We ran HSE06 on rhombohedral Li₂GeTeO₆ (No. 146) and found that its volume of the conventional unit cell (hexagonal axes) is 313.8 Å³ and its number of formula units Z is 3.
When orthorhombic GaAlTe₂ (No. 33) is calculated with r2SCAN+D4, the conventional cell volume is 495.4 Å³ and the number of formula units Z is 4.
When tetragonal La₂InGe₂ (No. 127) is calculated with PBE, the cell volume V is 267.0 Å³ and the number of atoms in the cell is 10.
We ran HSEsol on CsSnBrCl2 (P4/mbm) and found that its conventional cell volume is 343.2 Å³ and its number of formula units Z is 2.
When tetragonal TeO₂ (No. 138) is calculated with r2SCAN+rVV10, the volume of the unit cell is 204.6 Å³ and the number of formula units Z is 4.
We ran r2SCAN on tetragonal MnCo₄P (No. 129) and found that its conventional cell volume (Z = 2) is 131.2 Å³.
When trigonal AgCu₅ (No. 164) is calculated with EAM (force field), the unit cell volume is 78.07 Å³ and the number of atoms in the cell is 6.
We ran HSE06 on BaCdSn2O6 (R32) and found that its volume of the unit cell (hexagonal axes, Z = 3) is 397.0 Å³ and its volume per atom is 13.23 Å³.
When NbCuBe (Imma) is calculated with r2SCAN, the unit cell volume (Z = 4) is 150.8 Å³ and the volume per atom is 12.57 Å³.
When orthorhombic Ir₂PtNiSi₄ (No. 38) is calculated with PBEsol, the unit-cell volume is 210.2 Å³ and the number of formula units Z is 2.
We ran r2SCAN on monoclinic In₅As₃S₃ (No. 8) and found that its unit-cell volume is 617.5 Å³, its number of atoms in the cell is 22 and its volume per atom is 28.07 Å³.
We ran r2SCAN on trigonal La₂AgIn₃ (No. 156) and found that its unit-cell volume (6 atoms) is 167.1 Å³.
We ran PET-OMAD-S (machine-learned potential) on rhombohedral CuGePSe (No. 160) and found that its volume of the conventional unit cell (hexagonal axes, 12 atoms) is 240.8 Å³.
We ran WC on chalcopyrite LiGaSe₂ and found that its volume of the conventional unit cell is 373.8 Å³, its number of atoms in the cell is 16 and its volume per atom is 23.36 Å³.
When monoclinic AgCr₃O₈ (No. 12) is calculated with r2SCAN+U, the unit cell volume (24 atoms) is 319.7 Å³.
When Ca2PtCd (Fm-3m) is calculated with r2SCAN, the cell volume (16 atoms) is 376.5 Å³.
When monoclinic CuNOF₄ (No. 12) is calculated with r2SCAN+rVV10, the unit-cell volume (Z = 4) is 326.2 Å³.
We ran PET-MAD-S 1.6 (machine-learned potential) on Rh (Fm-3m) and found that its volume of the conventional unit cell is 55.01 Å³ and its number of atoms in the cell is 4.
We ran r2SCAN on Nd2MoO4(SeO3)2 (P-1) and found that its cell volume is 438.9 Å³ and its number of formula units Z is 2.
We ran PBE+D3(BJ) on hexagonal AlBNSb (No. 187) and found that its unit cell volume is 64.49 Å³ and its number of formula units Z is 1.
When trigonal SrCoO₂ (No. 152) is calculated with r2SCAN+U, the unit-cell volume (Z = 3) is 182.6 Å³ and the volume per atom is 15.22 Å³.
When trigonal Ni₂P₂O₇ (No. 162) is calculated with r2SCAN+U, the volume of the conventional unit cell (11 atoms) is 129.0 Å³.
We ran BEEF-vdW on orthorhombic Ta₅Pt (No. 65) and found that its volume of the unit cell is 213.0 Å³ and its number of formula units Z is 2.
When trigonal Ir₃Pd₁₃Sb₁₆ (No. 164) is calculated with r2SCAN, the cell volume V is 654.4 Å³ and the number of formula units Z is 1.
When Pr2MgGe2 (P4/mbm) is calculated with r2SCAN, the conventional cell volume (Z = 2) is 250.0 Å³.
We ran r2SCAN+U on TiTaSbO6 (Cc) and found that its cell volume V (36 atoms) is 443.9 Å³.
When monoclinic BiSbS₂Te (No. 8) is calculated with HSE06+D3(BJ), the conventional cell volume (20 atoms) is 522.9 Å³.
When orthorhombic Ba₂Pd₃P₃ (No. 71) is calculated with MACE-MPA-0 (machine-learned potential), the cell volume V (Z = 4) is 673.1 Å³.
When HfSi2 (P6222) is calculated with r2SCAN+rVV10, the cell volume V (9 atoms) is 143.1 Å³ and the volume per atom is 15.90 Å³.
We ran r2SCAN on tetragonal LiMn₈Ge₃ (No. 119) and found that its unit cell volume is 332.2 Å³ and its number of formula units Z is 2.
When monoclinic LiZnGa₂ (No. 10) is calculated with r2SCAN, the unit cell volume (12 atoms) is 186.0 Å³.
When trigonal Ta₃W₄Mo₂ (No. 164) is calculated with r2SCAN+SOC, the volume of the conventional unit cell is 147.8 Å³ and the number of formula units Z is 1.